Hf₀.₆₂La₀.₂₅Zr₀.₁₃O₁.₁₂N₀.₅₀₃ glass; r²SCAN+rVV10 (remark: a learned potential made the glass); harmonic heat capacity at 500 K 0.325 kJ/(kg K); harmonic heat capacity at 600 K 0.334 kJ/(kg K)
In₆Ge₂₃Sb₂₂Se₄₉ glass; r²SCAN+rVV10 (remark: a learned potential made the glass); harmonic heat capacity at 500 K 0.276 kJ/(kg K); harmonic heat capacity at 600 K 0.277 kJ/(kg K)
Ge₂₄Te₁₁Se₆₅ glass; r²SCAN+rVV10 (remark: a learned potential made the glass); harmonic heat capacity at 500 K 0.295 kJ/(kg K); harmonic heat capacity at 600 K 0.297 kJ/(kg K)
non-crystalline Co₆₆W₁₂B₂₂; r2SCAN (remark: a learned potential made the glass); harmonic heat capacity at 500 K 0.371 kJ/(kg K); harmonic heat capacity at 600 K 0.377 kJ/(kg K)
amorphous Co72B28; r2SCAN (remark: a learned potential made the glass); harmonic heat capacity at 500 K 0.511 kJ/(kg K); harmonic heat capacity at 600 K 0.522 kJ/(kg K)
Si₀.₈₅Al₀.₁₅O₀.₇₇N₀.₇₇ glass; r²SCAN+rVV10 (remark: a learned potential made the glass); harmonic heat capacity at 100 K 0.198 kJ/(kg K); harmonic heat capacity at 150 K 0.353 kJ/(kg K); harmonic heat capacity at 200 K 0.493 kJ/(kg K); harmonic heat capacity at 250 K 0.613 kJ/(kg K); harmonic heat capacity at room temperature 0.714 kJ/(kg K); harmonic heat capacity at 400 K 0.867 kJ/(kg K)
amorphous Si40La37Al23 oxide; r²SCAN+rVV10 (remark: a learned potential made the glass); harmonic heat capacity at 500 K 0.593 kJ/(kg K); harmonic heat capacity at 600 K 0.621 kJ/(kg K)
Si₁₇C₄₉N₁₀H₂₄ glass (ρ = 1.893 g/cm³); r²SCAN+rVV10 (remark: a learned potential made the glass); harmonic heat capacity at 100 K 0.229 kJ/(kg K); harmonic heat capacity at 150 K 0.402 kJ/(kg K); harmonic heat capacity at 200 K 0.570 kJ/(kg K); harmonic heat capacity at 250 K 0.727 kJ/(kg K); harmonic heat capacity at room temperature 0.869 kJ/(kg K); harmonic heat capacity at 400 K 1.11 kJ/(kg K)